Computed values

formula	space group	functional	result
MnCrPt6	P4/mmm	DFT-LDA	conventional cell volume (Z = 1) 113.0 Å³
Pb4Sn2S2TeSe3	Amm2	DFT (PBEsol)	conventional cell volume 672.8 Å³; number of formula units Z 2